Computed values

DFT (r2SCAN) gives a (10-17) slab of Fe3CoGa [#166] a surface energy of 2.24 J m⁻².
r2SCAN+rVV10 gives TlBSe4 [C2/c] an average electron effective mass of 0.63 m₀.